Simulation summary

At the GGA-PBEsol level, B2 CaPd shows a resistivity at 300 K of a square wire 8 nm wide of 18.9 μΩ cm.
According to GGA-PBEsol, tetragonal intermetallic LiAu₂ (I4/mmm, tetragonal) has a resistivity at 300 K of a square wire 8 nm wide of 10.9 μΩ cm.
According to GGA-PBEsol, trigonal ZrNiSiH (P3m1, trigonal) has a resistivity at 300 K of a square wire 8 nm wide of 35.4 μΩ cm.
According to GGA-PBEsol, rhombohedral intermetallic Ca₂Pd₃Ga (R3̄m, rhombohedral) has a resistivity at 300 K of a square wire 8 nm wide of 19.6 μΩ cm.
At the GGA-PBEsol level, tetragonal HfSiS (P4/nmm, tetragonal) shows a resistivity at 300 K of a square wire 8 nm wide of 44.7 μΩ cm.
According to GGA-PBEsol, tetragonal MgCoSi (magnesium cobalt silicide) (P4/nmm, tetragonal) has a resistivity at 300 K of a square wire 8 nm wide of 25.2 μΩ cm.
According to GGA-PBEsol, rhombohedral intermetallic NaLi₂Pd₃ (R3m, rhombohedral) has a resistivity at 300 K of a square wire 8 nm wide of 12.1 μΩ cm.
According to GGA-PBEsol, trigonal LiTa₂S₄ (lithium tantalum sulfide) (P3̄m1, trigonal) has a resistivity at 300 K of a square wire 8 nm wide of 61.0 μΩ cm.
At the GGA-PBEsol level, SrCoSi (P4/nmm) shows a resistivity at 300 K of a square wire 8 nm wide of 29.2 μΩ cm.
According to GGA-PBEsol, TiP-type hafnium phosphide has a resistivity at 300 K of a square wire 8 nm wide of 44.7 μΩ cm.
According to GGA-PBEsol, trigonal K₃H (potassium hydride) (P3̄m1, trigonal) has a resistivity at 300 K of a square wire 8 nm wide of 23.4 μΩ cm.